DFT results

Task: estimate the HSE06 result for Hf4ZnSnO2 in P-6m2 (remark: doubtful: it includes the strain energy of another functional's geometry).
Answer: ΔE$_f$ -1.1 eV per atom

Q: What does r2SCAN+rVV10 give for In$_2$Cd$_3$F$_8$ in C2/m, monoclinic?
A: The ΔE$_f$ is -2.2 eV per atom.

Task: estimate the PBEsol result for ordered Mg$_{0.5}$Hg$_{0.5}$Se in Cm, monoclinic.
Answer: ΔE$_f$ -0.7 eV per atom

Q: What does r2SCAN+U give for PuAg$_3$Br$_7$ in Cm, monoclinic?
A: The ΔE$_f$ is -0.9 eV per atom.

Q: What does r2SCAN give for BiSnAu$_2$ in P$\bar{6}$m2, hexagonal?
A: The ΔE$_f$ is -0.1 eV per atom.

Q: What does r2SCAN give for Zr$_2$GeO$_2$S in P4/nmm, tetragonal?
A: The ΔE$_f$ is -2.3 eV per atom.

Q: What does PBEsol give for VNb$_5$Hf$_2$S$_{12}$ in P1, triclinic?
A: The ΔE$_f$ is -1.2 eV per atom.

Task: estimate the r2SCAN result for TiSSe$_4$O$_{12}$ in P$\bar{1}$, triclinic.
Answer: ΔE$_f$ -1.1 eV per atom

Q: What does r2SCAN give for PrPtF7 in P21/c?
A: The ΔE$_f$ is -2.8 eV per atom.

Q: What does SevenNet-l3i5 (machine-learned potential) give for In$_3$Hg$_2$Na$_3$Te$_8$ in P$\bar{4}$, tetragonal?
A: The ΔE$_f$ is -0.5 eV per atom.

Q: What does LAK give for Pt$_2$Ir$_2$Pb$_4$C$_3$N in Fmmm, orthorhombic (remark: doubtful: it includes the strain energy of another functional's geometry)?
A: The ΔE$_f$ is 0.6 eV per atom.

Task: estimate the PET-OMat-S (machine-learned potential) result for Zn$_4$Pd$_2$Ba$_3$ in C2/m, monoclinic.
Answer: ΔE$_f$ -0.4 eV per atom